Computed values

Within DFT (r2SCAN), Ba2 Cu2 O5 (Pna2_1, no. 33) (at 300 K) is found to have a κ_lat (a axis) of 2.1 W/m-K, a lattice contribution to the b-axis thermal conductivity of 2.6 W/m-K and a lattice part of the thermal conductivity along c of 2.4 W/m-K.
Within DFT (r2SCAN), HfMoCo4 (F-43m) is found to have a total magnetic moment per atom of 1.25 μ_B/atom.
Ge2 Ni1 Pd1 Pt2 (P3m1, no. 156) was studied in OFR2, where its DOS near E_F (about ±0.2 eV) equals 0.379 states/eV per atom.
Within r2SCAN+rVV10, C7H14INaO6 (C2221) is found to have an I quadrupolar coupling constant C_Q (absolute value) of 134 MHz and a highest nuclear quadrupole resonance frequency of iodine of 38.2 MHz.
Cu2HgSnSeS2Te (Cm) was studied in DFT (PBEsol), where its volume per atom equals 23.6 Å^3/atom.
LaTi2TaO8 (I-4m2) was studied in HSE06+BSE (remark: doubtful), where its ground-state direct-exciton binding energy equals 0.419 eV and its refractive index at 589 nm including excitonic effects equals 2.331.
La6 O12 Re1 (R-3, no. 148) was studied in DFT (r2SCAN), where its calculated min. direct gap equals 0.47 eV and its calculated SOC-corrected band gap equals 0.36 eV.
VWS3Se (P3m1) (at 2 GPa) was studied in HSE06+D3(BJ), where its DOS near E_F (about ±0.4 eV) equals 0.070 states/eV per atom, its near-E_F spin polarization equals 20.41 % and its highest spin moment of any atom equals 1.112 μ_B.
Cd1 Cu2 Ge1 S3 Se1 (Cm, no. 8) (at 300 K) was studied in DFT (r2SCAN), where its 3rd-order/2nd-order force ratio in percent for thermal displacements with classical statistics equals 22, its four-phonon percentage of the total scattering rate of heat-carrying phonons equals 15 and its coherences' conductivity κ_C as a percentage of total lattice thermal conductivity equals 3.
Mn1 O6 Ra2 Zr1 (Fm-3m, no. 225) was studied in r2SCAN+U, where its CBM effective mass equals 1.70 m_e.
Within HSE03, the (100) surface of MnZn2N3 (Cmc21) (4.7 Å film) (remark: not the ground state) is found to have a highest spin moment of any atom of 1.927 μ_B.
C7H8Cu2N16 (P-1, no. 2) was studied in r2SCAN+rVV10, where its formation energy per atom equals 0.27 eV per atom.